First-principles data

When V6RuIr5 (No. 10) is calculated with r2SCAN meta-GGA, the unit cell volume (12 atoms) is 164.6 Å³.
We ran DFT (PBEsol) on Si3Ge5 (No. 215) and found that its unit cell volume is 174.5 Å³ and its number of formula units Z is 1.